Task: estimate the WC result for Hf1 Mn1 Sb2 (space group No. 164).
Answer: net moment 3.88 μB/formula unit